According to r2SCAN+rVV10, Sb2SiSe7 (P1) has a total magnetic moment per formula unit of 0.00 μB.
According to r2SCAN+rVV10, Tl3TaTe4 (I-43m) has a magnetic moment per formula unit of 0.00 μB.
According to r2SCAN+rVV10, Rb2UPo3 (C2/m) has a total magnetic moment of 0.00 μB/formula unit.
At the r²SCAN level, Li4ZrTiO6 (P2/c) shows a total magnetic moment of 0.00 μB per formula unit.
At the GGA-PBEsol level, NaZr8In4Al2N4 (Pmm2) shows a total spin moment per formula unit of 0.00 μB.
At the HSE level, TlAg5S3 (P63/mcm) shows a net moment of 0.00 μB/formula unit.
At the GGA-PBEsol level, FePtPdNi (Pmmm) shows a total spin moment of 4.63 μB per formula unit.
At the WC level, ScMnPt2 (P4/mmm) (remark: other calculations of this phase find no net moment) shows a net magnetic moment of 3.88 μB per formula unit.
According to r²SCAN, Ba2WO5 (I4cm) has a net moment of 0.00 μB/formula unit.
According to r2SCAN+rVV10, Cs4Na2Y2(O2)F10 (Fmmm) has a net moment of 0.00 μB/formula unit.
According to r²SCAN, Ru3Pt2 (R3m) has a total spin moment per formula unit of 0.00 μB.
According to GGA-PBE, Mg2NbN3 (C2/c) has a total spin moment of 0.00 μB/formula unit.
According to HSE, Na4NpO5 (I4/m) (remark: other calculations of this phase find no net moment) has a net magnetic moment of 1.0 μB/formula unit.
According to r²SCAN, Co3Pt (Imm2) has a total magnetization of 6.03 μB per formula unit.
According to r²SCAN, Rb2MnSe4 (I-42d) has a total magnetization per formula unit of 0.00 Bohr magnetons.
At the r2SCAN+rVV10 level, Na2EuZnSb2 (Pmc21) shows a magnetic moment of 6.99 μB/formula unit.
At the r²SCAN level, Y3InN4 (Pmn21) shows a net magnetic moment of 0.00 μB/formula unit.
At the GGA-PBE level, BiInS3 (Pnma) shows a total spin moment of 0.00 μB/formula unit.
According to GGA-PBE, Cs2Ag2TiS4 (P42/mcm) has a net moment of 0.00 μB/formula unit.
At the r2SCAN+rVV10 level, Ge2TeSe (R-3m) shows a total magnetic moment per formula unit of 0.00 μB.
According to r²SCAN, AlHfBO5 (C2/c) has a net magnetic moment of 0.00 μB/formula unit.
At the r²SCAN level, Sc4Co3Cu (P4/mmm) shows a net magnetic moment of 0.98 μB per formula unit.
At the r²SCAN level, RbNaFe2O4 (I-4) shows a magnetic moment of 0.00 μB/formula unit.
According to r2SCAN+rVV10, Be2Os(CN)6 (P-3m1) has a total magnetic moment of 0.00 μB per formula unit.
According to rMS-RPBEl, DyCuNiGe2 (I-4m2) (remark: another spin order may be lower) has a net magnetic moment of 4.82 μB per formula unit.
At the GGA-PBEsol level, MnN2Se2 (P-3m1) (remark: another spin order may be lower) shows a total magnetic moment of 2.92 μB/formula unit.
According to r²SCAN, Co4NiPd (Amm2) has a magnetic moment of 8.39 μB per formula unit.
According to GGA-PBEsol, TiCo6Si3Ge3 (P3m1) has a net moment of 0.24 μB/formula unit.
At the r²SCAN level, ZnAu2O4 (Fddd) shows a magnetic moment of 0.00 μB per formula unit.
At the r²SCAN level, W2Be3Si (R-3m) shows a total spin moment of 0.00 μB per formula unit.
At the r2SCAN+rVV10 level, Rb2Sc2PaSe6 (C2/m) shows a total magnetic moment per formula unit of 1.00 μB.
At the r²SCAN level, CoNi7Si2 (I4/mmm) (remark: not the ground state) shows a total spin moment per formula unit of 3.51 μB.